According to DFT-PBEsol, Cs4BrCl3 (Im-3m) has a cell volume V of 558.0 Å³ and a number of formula units Z of 2.

At the r2SCAN+rVV10 level, CaTlInSb2 (R-3m) shows a cell volume V (hexagonal axes, 30 atoms) of 977.1 Å³.

At the DFT-PBEsol level, AgSbSeS2 (Cm) shows a cell volume V (Z = 4) of 493.1 Å³.

According to DFT-r2SCAN, KBS2 (R-3c) has a cell volume V (hexagonal axes) of 1792 Å³ and a number of atoms in the cell of 72.

According to DFT-r2SCAN, Ce6Mg23Si (Fm-3m) has a cell volume V of 3096 Å³ and a number of atoms in the cell of 120.

According to DFT-r2SCAN, Tl2Ba2GeSe5 (I4/m) has a cell volume V (Z = 8) of 2518 Å³.

At the DFT-PBEsol level, Hg3SSeTe (Imm2) shows a cell volume V (12 atoms) of 354.9 Å³ and a volume per atom of 29.58 Å³.

At the r2SCAN+rVV10 level, ZnHCl (P212121) shows a cell volume V of 211.7 Å³ and a number of atoms in the cell of 12.

At the GFN1-xTB (tight binding) level, Rh (R-3m) shows a cell volume V (hexagonal axes) of 129.1 Å³ and a number of atoms in the cell of 9.

According to DFT-PBEsol, cubic perovskite ScLaO3 (Pm-3m) has a cell volume V (Z = 1) of 65.39 Å³.

According to EAM (force field), MoCo8 (I4/mmm) (remark: doubtful: it relaxed to a cell whose proportions differ from the given one's by over 8%) has a cell volume V (Z = 2) of 210.0 Å³ and a volume per atom of 11.67 Å³.

According to r2SCAN+rVV10, Tl3InO3 (P21/m) has a cell volume V of 261.2 Å³ and a number of formula units Z of 2.

According to PET-MAD-S 1.6 (machine-learned potential), LaBi2 (Cmce) has a cell volume V (24 atoms) of 795.0 Å³.

According to DFT-r2SCAN, CoPtNi2Si4 (Pm) has a cell volume V of 100.7 Å³ and a number of formula units Z of 1.

At the PET-OMAD-S (machine-learned potential) level, cubic ZnSe shows a cell volume V (8 atoms) of 179.0 Å³ and a volume per atom of 22.37 Å³.

According to DFT (LDA), MgCdHg2S4 (I-42m) has a cell volume V of 384.9 Å³, a number of formula units Z of 2 and a volume per atom of 24.06 Å³.

According to r2SCAN+D4, MgCd2ZnS4 (R3m) has a cell volume V (hexagonal axes, 24 atoms) of 550.7 Å³.

At the DFT-HSE06 level, TiGeSi (Imm2) shows a cell volume V (Z = 2) of 89.05 Å³ and a volume per atom of 14.84 Å³.

According to DFT-r2SCAN, SrMg4Ag5 (P4/mmm) has a cell volume V of 200.4 Å³, a number of formula units Z of 1 and a volume per atom of 20.04 Å³.

At the DFT-PBE level, In4AlAs5 (Cm) shows a cell volume V (20 atoms) of 568.1 Å³.

According to PET-OMat-S (machine-learned potential), V3C2 (Cmcm) has a cell volume V of 196.2 Å³ and a number of formula units Z of 4.

According to PET-OMAD-S (machine-learned potential), SrGaSnH (P3m1) has a cell volume V (4 atoms) of 84.58 Å³ and a volume per atom of 21.15 Å³.

According to DFT-r2SCAN, MoNi4Ru (Cmcm) has a cell volume V of 280.6 Å³ and a number of atoms in the cell of 24.

At the DFT-r2SCAN level, AgPtB (P-3m1) shows a cell volume V of 160.8 Å³, a number of formula units Z of 4 and a volume per atom of 13.40 Å³.

At the DFT-r2SCAN level, Zr2N2S (P-3m1) shows a cell volume V of 73.02 Å³ and a number of atoms in the cell of 5.

At the DFT-r2SCAN level, TaO2F (P3121) shows a cell volume V (Z = 3) of 179.5 Å³.

At the PET-OMAD-S+D3(BJ) (machine-learned potential) level, As4Se3Te3 (Cm) shows a cell volume V of 468.4 Å³ and a number of formula units Z of 2.

At the DFT-PBEsol level, RuNiGe4 (R-3m) shows a cell volume V (hexagonal axes) of 286.2 Å³ and a number of atoms in the cell of 18.

According to DFT-r2SCAN, fcc Ru (remark: doubtful) has a cell volume V (4 atoms) of 54.45 Å³ and a volume per atom of 13.61 Å³.

At the DFT-r2SCAN level, YScNi2 (P4/mmm) shows a cell volume V of 69.20 Å³ and a number of formula units Z of 1.

At the DFT-r2SCAN level, CuAl3P2Se2 (P-4m2) shows a cell volume V of 168.1 Å³, a number of atoms in the cell of 8 and a volume per atom of 21.02 Å³.

At the SevenNet-l3i5 (machine-learned potential) level, rhombohedral GdOF shows a cell volume V (hexagonal axes) of 254.8 Å³ and a number of formula units Z of 6.